Calculated properties

With r²SCAN+rVV10 and r²SCAN, we obtain for Be₂MgTe₃ (space group Cc) a 46 component of the elastic stiffness tensor in Voigt notation of -7.8 GPa.

With r²SCAN+rVV10, we obtain for Rb2Se3 (space group Cmc21) a 44 component of the elastic stiffness tensor in Voigt notation of 8.9 GPa, a 55 component of the elastic stiffness tensor in Voigt notation of 12.8 GPa and a 66 component of the elastic stiffness tensor in Voigt notation of 11.7 GPa.

With r²SCAN, we obtain for Ba₃P₄O₁₃ (space group P1) a 24 component of the elastic stiffness tensor in Voigt notation of -1.0 GPa, a 25 component of the elastic stiffness tensor in Voigt notation of 0.1 GPa, a 26 component of the elastic stiffness tensor in Voigt notation of -2.4 GPa, a 34 component of the elastic stiffness tensor in Voigt notation of -18.5 GPa, a 35 component of the elastic stiffness tensor in Voigt notation of -9.9 GPa and a 36 component of the elastic stiffness tensor in Voigt notation of -2.7 GPa.

Calculations on Ti₄C₃ (space group C2/m) with r²SCAN yield a 11 component of the elastic stiffness tensor in Voigt notation of 376 GPa, a 12 component of the elastic stiffness tensor in Voigt notation of 91.7 GPa, a 13 component of the elastic stiffness tensor in Voigt notation of 123 GPa, a 22 component of the elastic stiffness tensor in Voigt notation of 424 GPa, a 23 component of the elastic stiffness tensor in Voigt notation of 121 GPa and a 33 component of the elastic stiffness tensor in Voigt notation of 354 GPa.

Calculations on AgCo₂Sc₃ (space group P4/mmm) with r²SCAN yield a 11 component of the elastic stiffness tensor in Voigt notation of 168 GPa, a 12 component of the elastic stiffness tensor in Voigt notation of 49.3 GPa, a 13 component of the elastic stiffness tensor in Voigt notation of 64.9 GPa, a 33 component of the elastic stiffness tensor in Voigt notation of 145 GPa, a 44 component of the elastic stiffness tensor in Voigt notation of 50.9 GPa and a 66 component of the elastic stiffness tensor in Voigt notation of 50.9 GPa.

Calculations on C22H34Cu2I2O4S4 (space group C2/m) with r²SCAN+rVV10 yield a 44 component of the elastic stiffness tensor in Voigt notation of 6.1 GPa, a 55 component of the elastic stiffness tensor in Voigt notation of 6.9 GPa, a 66 component of the elastic stiffness tensor in Voigt notation of 7.8 GPa, a 15 component of the elastic stiffness tensor in Voigt notation of -1.3 GPa, a 25 component of the elastic stiffness tensor in Voigt notation of 0.9 GPa and a 35 component of the elastic stiffness tensor in Voigt notation of 1.1 GPa.

Calculations on C₂₆H₁₆CuN₄O₄ (space group P1̄) with r²SCAN+rVV10 yield a 45 component of the elastic stiffness tensor in Voigt notation of 6.6 GPa, a 46 component of the elastic stiffness tensor in Voigt notation of 3.2 GPa and a 56 component of the elastic stiffness tensor in Voigt notation of 4.0 GPa.

With r²SCAN+rVV10, we obtain for InAsSe₃ (space group C2/m) a 44 component of the elastic stiffness tensor in Voigt notation of 5.5 GPa, a 55 component of the elastic stiffness tensor in Voigt notation of 9.5 GPa, a 66 component of the elastic stiffness tensor in Voigt notation of 9.2 GPa, a 15 component of the elastic stiffness tensor in Voigt notation of 0.7 GPa, a 25 component of the elastic stiffness tensor in Voigt notation of 4.9 GPa and a 35 component of the elastic stiffness tensor in Voigt notation of 4.7 GPa.

Calculations on Zr2Se3S3 (space group Pm) with r²SCAN+rVV10 yield a 46 component of the elastic stiffness tensor in Voigt notation of 1.6 GPa.

Calculations on Ru₂SrP₂ (space group I4/mmm) with r²SCAN yield a 11 component of the elastic stiffness tensor in Voigt notation of 238 GPa, a 12 component of the elastic stiffness tensor in Voigt notation of 100 GPa, a 13 component of the elastic stiffness tensor in Voigt notation of 55.5 GPa, a 33 component of the elastic stiffness tensor in Voigt notation of 92.0 GPa, a 44 component of the elastic stiffness tensor in Voigt notation of 32.0 GPa and a 66 component of the elastic stiffness tensor in Voigt notation of 128 GPa.

Calculations on (C₆H₄O₂)(C₆I₂F₄) (space group P1̄) with r²SCAN+rVV10 yield a 45 component of the elastic stiffness tensor in Voigt notation of -2.1 GPa, a 46 component of the elastic stiffness tensor in Voigt notation of 3.1 GPa and a 56 component of the elastic stiffness tensor in Voigt notation of -2.7 GPa.

Calculations on Zn₂PdNi (space group P4/mmm) with r²SCAN yield a 11 component of the elastic stiffness tensor in Voigt notation of 241 GPa, a 12 component of the elastic stiffness tensor in Voigt notation of 111 GPa, a 13 component of the elastic stiffness tensor in Voigt notation of 152 GPa, a 33 component of the elastic stiffness tensor in Voigt notation of 180 GPa, a 44 component of the elastic stiffness tensor in Voigt notation of 101 GPa and a 66 component of the elastic stiffness tensor in Voigt notation of 73.3 GPa.

Calculations on Cu2ScO4 (space group I41/a) with r²SCAN yield a 11 component of the elastic stiffness tensor in Voigt notation of 298 GPa, a 12 component of the elastic stiffness tensor in Voigt notation of 122 GPa, a 13 component of the elastic stiffness tensor in Voigt notation of 120 GPa, a 33 component of the elastic stiffness tensor in Voigt notation of 371 GPa, a 44 component of the elastic stiffness tensor in Voigt notation of 70.1 GPa and a 66 component of the elastic stiffness tensor in Voigt notation of 62.5 GPa.

With r²SCAN, we obtain for InPt₂Ge (space group Pmmn) a 11 component of the elastic stiffness tensor in Voigt notation of 177 GPa, a 12 component of the elastic stiffness tensor in Voigt notation of 96.2 GPa, a 13 component of the elastic stiffness tensor in Voigt notation of 141 GPa, a 22 component of the elastic stiffness tensor in Voigt notation of 328 GPa, a 23 component of the elastic stiffness tensor in Voigt notation of 100 GPa and a 33 component of the elastic stiffness tensor in Voigt notation of 173 GPa.

With r²SCAN+rVV10, we obtain for C₁₆H₃₉NaO₆Si₃ (space group R3) a 15 component of the elastic stiffness tensor in Voigt notation of 0.0 GPa.

With r²SCAN+rVV10, we obtain for C₁₀H₅BrCl₂N₂ (space group P2₁) a 44 component of the elastic stiffness tensor in Voigt notation of 2.5 GPa, a 55 component of the elastic stiffness tensor in Voigt notation of 5.7 GPa, a 66 component of the elastic stiffness tensor in Voigt notation of 2.5 GPa, a 15 component of the elastic stiffness tensor in Voigt notation of 2.4 GPa, a 25 component of the elastic stiffness tensor in Voigt notation of 0.7 GPa and a 35 component of the elastic stiffness tensor in Voigt notation of 1.8 GPa.

Calculations on MgZnAl (space group Pnma) with r²SCAN yield a 11 component of the elastic stiffness tensor in Voigt notation of 100 GPa, a 12 component of the elastic stiffness tensor in Voigt notation of 40.5 GPa, a 13 component of the elastic stiffness tensor in Voigt notation of 46.4 GPa, a 22 component of the elastic stiffness tensor in Voigt notation of 131 GPa, a 23 component of the elastic stiffness tensor in Voigt notation of 35.6 GPa and a 33 component of the elastic stiffness tensor in Voigt notation of 143 GPa.

Calculations on VMgAgO₄ (space group I4̄) with r²SCAN yield a 16 component of the elastic stiffness tensor in Voigt notation of 0.9 GPa.

With r²SCAN+rVV10, we obtain for GaTlLi₂Se₄ (space group I4̄) a 11 component of the elastic stiffness tensor in Voigt notation of 48.0 GPa, a 12 component of the elastic stiffness tensor in Voigt notation of 27.2 GPa, a 13 component of the elastic stiffness tensor in Voigt notation of 32.4 GPa, a 33 component of the elastic stiffness tensor in Voigt notation of 52.1 GPa, a 44 component of the elastic stiffness tensor in Voigt notation of 23.4 GPa and a 66 component of the elastic stiffness tensor in Voigt notation of 19.1 GPa.

Calculations on Ga₂FeTa₃Zr₃ (space group P6̄2m) with r²SCAN yield a 11 component of the elastic stiffness tensor in Voigt notation of 257 GPa, a 12 component of the elastic stiffness tensor in Voigt notation of 92.1 GPa, a 13 component of the elastic stiffness tensor in Voigt notation of 117 GPa, a 33 component of the elastic stiffness tensor in Voigt notation of 203 GPa and a 44 component of the elastic stiffness tensor in Voigt notation of 103 GPa.

Calculations on Sr2La2CuMnO8 (space group C2/m) with r²SCAN+U yield a 44 component of the elastic stiffness tensor in Voigt notation of 76.1 GPa, a 55 component of the elastic stiffness tensor in Voigt notation of 76.4 GPa, a 66 component of the elastic stiffness tensor in Voigt notation of 72.3 GPa, a 15 component of the elastic stiffness tensor in Voigt notation of -5.0 GPa, a 25 component of the elastic stiffness tensor in Voigt notation of 4.7 GPa and a 35 component of the elastic stiffness tensor in Voigt notation of -1.7 GPa.

Calculations on ordered TiIn₀.₅Al₀.₅ (space group P4/mmm) with r²SCAN yield a 11 component of the elastic stiffness tensor in Voigt notation of 206 GPa, a 12 component of the elastic stiffness tensor in Voigt notation of 59.5 GPa, a 13 component of the elastic stiffness tensor in Voigt notation of 66.1 GPa, a 33 component of the elastic stiffness tensor in Voigt notation of 179 GPa, a 44 component of the elastic stiffness tensor in Voigt notation of 95.4 GPa and a 66 component of the elastic stiffness tensor in Voigt notation of 45.9 GPa.

Calculations on HfZr6Zn2 (space group P-1) with r²SCAN yield a 11 component of the elastic stiffness tensor in Voigt notation of 151 GPa, a 12 component of the elastic stiffness tensor in Voigt notation of 72.5 GPa, a 13 component of the elastic stiffness tensor in Voigt notation of 65.5 GPa, a 22 component of the elastic stiffness tensor in Voigt notation of 135 GPa, a 23 component of the elastic stiffness tensor in Voigt notation of 66.8 GPa and a 33 component of the elastic stiffness tensor in Voigt notation of 166 GPa.

With r²SCAN, we obtain for Ba3SrZn2W2O12 (space group R3m) a 11 component of the elastic stiffness tensor in Voigt notation of 247 GPa, a 12 component of the elastic stiffness tensor in Voigt notation of 102 GPa, a 13 component of the elastic stiffness tensor in Voigt notation of 86.2 GPa, a 33 component of the elastic stiffness tensor in Voigt notation of 263 GPa, a 44 component of the elastic stiffness tensor in Voigt notation of 55.9 GPa and a 14 component of the elastic stiffness tensor in Voigt notation of -22.1 GPa.

With r²SCAN+rVV10, we obtain for Sn₂TiCuS₅ (space group Cmc2₁) a 11 component of the elastic stiffness tensor in Voigt notation of 123 GPa, a 13 component of the elastic stiffness tensor in Voigt notation of 25.8 GPa, a 23 component of the elastic stiffness tensor in Voigt notation of 17.5 GPa and a 33 component of the elastic stiffness tensor in Voigt notation of 66.8 GPa.

With r²SCAN, we obtain for Y6RhS5 (space group C2/m) a 11 component of the elastic stiffness tensor in Voigt notation of 148 GPa, a 12 component of the elastic stiffness tensor in Voigt notation of 48.6 GPa, a 13 component of the elastic stiffness tensor in Voigt notation of 58.6 GPa, a 22 component of the elastic stiffness tensor in Voigt notation of 147 GPa, a 23 component of the elastic stiffness tensor in Voigt notation of 58.8 GPa and a 33 component of the elastic stiffness tensor in Voigt notation of 138 GPa.

With r²SCAN, we obtain for La3Ni2Ge7 (space group Cmmm) a 11 component of the elastic stiffness tensor in Voigt notation of 169 GPa, a 12 component of the elastic stiffness tensor in Voigt notation of 48.8 GPa, a 13 component of the elastic stiffness tensor in Voigt notation of 57.0 GPa, a 22 component of the elastic stiffness tensor in Voigt notation of 174 GPa, a 23 component of the elastic stiffness tensor in Voigt notation of 50.4 GPa and a 33 component of the elastic stiffness tensor in Voigt notation of 158 GPa.

Calculations on Sc₂CaTe₄ (space group P2/m) with r²SCAN+rVV10 yield a 44 component of the elastic stiffness tensor in Voigt notation of 25.6 GPa, a 55 component of the elastic stiffness tensor in Voigt notation of 30.1 GPa, a 66 component of the elastic stiffness tensor in Voigt notation of 29.7 GPa, a 15 component of the elastic stiffness tensor in Voigt notation of -12.3 GPa, a 25 component of the elastic stiffness tensor in Voigt notation of 8.5 GPa and a 35 component of the elastic stiffness tensor in Voigt notation of -2.1 GPa.

With r²SCAN, we obtain for Ru₂La (space group P6₃/mmc) a 11 component of the elastic stiffness tensor in Voigt notation of 188 GPa, a 12 component of the elastic stiffness tensor in Voigt notation of 166 GPa, a 13 component of the elastic stiffness tensor in Voigt notation of 118 GPa, a 33 component of the elastic stiffness tensor in Voigt notation of 178 GPa and a 44 component of the elastic stiffness tensor in Voigt notation of 13.8 GPa.

Calculations on Al₇Co₂Mn₂ (space group C2/m) with r²SCAN yield a 11 component of the elastic stiffness tensor in Voigt notation of 238 GPa, a 12 component of the elastic stiffness tensor in Voigt notation of 81.6 GPa, a 13 component of the elastic stiffness tensor in Voigt notation of 57.7 GPa, a 22 component of the elastic stiffness tensor in Voigt notation of 181 GPa, a 23 component of the elastic stiffness tensor in Voigt notation of 77.6 GPa and a 33 component of the elastic stiffness tensor in Voigt notation of 252 GPa.

Calculations on CuAgF₃ (space group C2/m) with r²SCAN yield a 11 component of the elastic stiffness tensor in Voigt notation of 63.6 GPa, a 12 component of the elastic stiffness tensor in Voigt notation of 53.9 GPa, a 13 component of the elastic stiffness tensor in Voigt notation of 49.9 GPa, a 22 component of the elastic stiffness tensor in Voigt notation of 212 GPa, a 23 component of the elastic stiffness tensor in Voigt notation of 90.8 GPa and a 33 component of the elastic stiffness tensor in Voigt notation of 114 GPa.

With r²SCAN, we obtain for Cr₃GaMg₂S₈ (space group R3̄m) a 11 component of the elastic stiffness tensor in Voigt notation of 144 GPa, a 12 component of the elastic stiffness tensor in Voigt notation of 62.0 GPa, a 13 component of the elastic stiffness tensor in Voigt notation of 52.5 GPa, a 33 component of the elastic stiffness tensor in Voigt notation of 157 GPa, a 44 component of the elastic stiffness tensor in Voigt notation of 31.2 GPa and a 14 component of the elastic stiffness tensor in Voigt notation of 13.1 GPa.